r²SCAN with HSE06 band edges run on CsSm(CO3)2 (C2/c, No. 15), samarium self-interstitial (remark: further charges may be stable) finished: emission width at 300 K (hole capture at charge +1) = 0.91 eV
r²SCAN with HSE06 band edges run on La2MgPtO6 (P21/c), F on O's site, site 4e at 0.34 0.21 0.04 finished: emission width at 300 K (hole capture at charge 0) = 0.67 eV
r²SCAN+rVV10 with HSE06 band edges run on TiF4 (Pnma, No. 62), niobium-for-titanium substitution, 4c site (0.07, 0.25, 0.14) (remark: further charges may be stable) finished: emission width at 300 K (hole capture at charge 0) = 0.68 eV
r²SCAN+rVV10 with HSE06 band edges run on rock-salt SrTe, nitrogen-for-tellurium substitution (remark: further charges may be stable) finished: emission width at 300 K (electron capture at charge 0) = 0.42 eV
r²SCAN with HSE06 band edges run on orthorhombic FeS2, nitrogen-for-sulfur substitution finished: emission width at 300 K (electron capture at charge 0) = 0.29 eV
r²SCAN+rVV10 with HSE06 band edges run on CsHoCdTe3 (Cmcm, No. 63), manganese-for-holmium substitution finished: emission width at 300 K (electron capture at charge 0) = 0.37 eV
r²SCAN with HSE06 band edges run on BaGeSi3O9 (P-6c2, No. 188), antimony-for-germanium substitution finished: emission width at 300 K (hole capture at charge -1) = 0.83 eV
r²SCAN with HSE06 band edges run on orthorhombic perovskite YScO3, magnesium-for-scandium substitution finished: emission width at 300 K (electron capture at charge 0) = 0.64 eV
r²SCAN with HSE06 band edges run on Na3SbO3 (I-43m), interstitial Sb (remark: further charges may be stable) finished: emission width at 300 K (electron capture at charge +1) = 0.62 eV
r²SCAN with HSE06 band edges run on CaBi6V4O20 (P-1), Sn on Bi's site, site 2i at 0.2 0.71 0.67 finished: emission width at 300 K (hole capture at charge -1) = 0.60 eV
r²SCAN with HSE06 band edges run on Sn3O4 (P42/mbc), interstitial H finished: emission width at 300 K (hole capture at charge -1) = 0.46 eV
r²SCAN with HSE06 band edges run on BiTaO4 (Pnna, No. 52), nitrogen-for-oxygen substitution, crystallographic site 8e, x/a = 0.08, y/b = 0.1, z/c = 0.91 (remark: further charges may be stable) finished: emission width at 300 K (electron capture at charge 0) = 0.66 eV
r²SCAN with HSE06 band edges run on Mg2C3 (C2/m), P on C's site, site 4i at 0.2 0 0.24 (remark: further charges may be stable) finished: emission width at 300 K (hole capture at charge -1) = 0.53 eV
r²SCAN with HSE06 band edges run on Mg2GaPN4 (Pmn2_1, No. 31), vacancy on the nitrogen sublattice, Wyckoff 4b, (x, y, z) = (0.22, 0.81, 0.09) (remark: further charges may be stable) finished: emission width at 300 K (hole capture at charge 0) = 0.54 eV
r²SCAN with HSE06 band edges run on InAlO3 (P6_3/mmc, No. 194), vacancy on the aluminum sublattice (remark: further charges may be stable) finished: emission width at 300 K (electron capture at charge 0) = 0.47 eV
r²SCAN with HSE06 band edges run on ordered Sr0.5Ca0.5O (I4_1/amd, No. 141), nitrogen-for-oxygen substitution finished: emission width at 300 K (hole capture at charge -1) = 0.59 eV
r²SCAN with HSE06 band edges run on Na4GeO4 (P-1, No. 2), antimony-for-germanium substitution finished: emission width at 300 K (hole capture at charge 0) = 0.83 eV
DFT-HSE06 run on clinoenstatite (MgSiO3), vacancy on the magnesium sublattice, crystallographic site 4e, x/a = 0.24, y/b = 0.01, z/c = 0.46 finished: emission width at 300 K (electron capture at charge -1) = 0.86 eV
r²SCAN with HSE06 band edges run on SrAl4O7 (C2/c, No. 15), magnesium-for-aluminum substitution, 8f lattice site located at 0.12, 0.44, 0.77 finished: emission width at 300 K (electron capture at charge 0) = 0.79 eV
r²SCAN with HSE06 band edges run on orthorhombic PrBO3, boron self-interstitial (remark: further charges may be stable) finished: emission width at 300 K (hole capture at charge +1) = 0.89 eV
r²SCAN with HSE06 band edges run on YVO4 (Cmcm, No. 63), magnesium-for-yttrium substitution finished: emission width at 300 K (electron capture at charge 0) = 0.74 eV
DFT-HSE06 run on sinoite (Si2ON2), niobium-for-silicon substitution finished: emission width at 300 K (electron capture at charge +1) = 0.75 eV
DD-RSH-CAM run on rhombohedral YOF, vacancy on the fluorine sublattice (remark: further charges may be stable) finished: emission width at 300 K (hole capture at charge 0) = 0.78 eV
r²SCAN+rVV10 with HSE06 band edges run on Al4(P2S6)3 (C2), Br on S's site, site 4c at 0.08 0.02 0.76 finished: emission width at 300 K (hole capture at charge 0) = 0.53 eV
r²SCAN with HSE06 band edges run on ZnAs2 (P43212), Se on As's site, site 8b at 0.0 0.98 0.87 finished: emission width at 300 K (hole capture at charge 0) = 0.19 eV
r²SCAN with HSE06 band edges run on ordered Ga0.875Al0.125As (F-43m, No. 216), vacancy on the arsenic sublattice, crystallographic site 16e, x/a = 0.88, y/b = 0.88, z/c = 0.88 (remark: further charges may be stable) finished: emission width at 300 K (electron capture at charge 0) = 0.35 eV
r²SCAN with HSE06 band edges run on Mg3WO6 (R-3, No. 148), fluorine-for-oxygen substitution, 18f lattice site located at 0.02, 0.2, 0.4 (remark: further charges may be stable) finished: emission width at 300 K (hole capture at charge 0) = 0.74 eV
DFT-HSE06 run on chalcopyrite AgGaS2 (I-42d), interstitial S finished: emission width at 300 K (electron capture at charge +1) = 0.33 eV
r²SCAN with HSE06 band edges run on Ca3AlP3 (Pnma), Al on P's site, site 4c at 0.04 0.25 0.35 finished: emission width at 300 K (hole capture at charge -1) = 0.31 eV
DD-RSH-CAM run on ordered Ba0.875Sr0.125TiO3 (I4mm, No. 107), vacancy on the oxygen sublattice, Wyckoff position 8d at (0.25, 0, 0.87) (remark: further charges may be stable; By its imaginary polar vibration the perfect crystal would distort at 0 K, and these numbers are for the undistorted form) finished: emission width at 300 K (hole capture at charge +1) = 0.74 eV
r²SCAN with HSE06 band edges run on Nb2P4O15 (P2_1, No. 4), fluorine-for-oxygen substitution, Wyckoff site 2a, x = 0.16, y = 0.21, z = 0.32 (remark: further charges may be stable) finished: emission width at 300 K (hole capture at charge 0) = 0.82 eV
r²SCAN with HSE06 band edges run on Ba2Si5N8 (Pmn21), K on Ba's site, site 2a at 0 0.14 0.37 (remark: further charges may be stable) finished: emission width at 300 K (electron capture at charge 0) = 0.63 eV